Computed values

DFT-r2SCAN gives tantalum pentoxide (Ta2O5) (space group Pmmn) a volume of the unit cell of 193.3 Å³, a number of atoms in the cell of 14 and a volume per atom of 13.81 Å³.

DFT-r2SCAN gives BaMgAg2Te2F2 (space group P4mm) a volume of the unit cell of 176.1 Å³ and a number of formula units Z of 1.

SevenNet-0+D3(BJ) (machine-learned potential) gives Zr2GeSiO8 (space group C2/m) a volume of the unit cell of 260.2 Å³, a number of formula units Z of 2 and a volume per atom of 10.84 Å³.

r2SCAN+SOC predicts that TiAgGa (space group Amm2) has a volume of the unit cell (6 atoms) of 97.89 Å³.

BLYP gives chromium(II) fluoride (CrF2) (space group P21/c) a volume of the unit cell of 87.24 Å³ and a number of formula units Z of 2.

DFT (LDA) gives SrNiSnH (space group P4/nmm) a volume of the unit cell (Z = 2) of 144.7 Å³.

PET-OMat-S (machine-learned potential) predicts that BaAu4Sn (space group F-43m) has a volume of the unit cell (Z = 4) of 559.4 Å³.

DFT-PBE gives Sn3Si2C3 (space group Amm2) a volume of the unit cell of 296.6 Å³ and a number of formula units Z of 2.

HSEsol predicts that W3Mo5 (space group C2) has a volume of the unit cell of 244.7 Å³ and a number of formula units Z of 2.

HSEsol predicts that YIn3Al8Sb12 (space group P1) has a volume of the unit cell of 740.6 Å³ and a number of formula units Z of 1.

SevenNet-0 (machine-learned potential) predicts that SnSiO4 (space group P2) has a volume of the unit cell of 287.6 Å³ and a number of atoms in the cell of 18.

PBE+D3(BJ) gives tungsten triselenide (WSe3) (space group P4/ncc) a volume of the unit cell (16 atoms) of 444.3 Å³.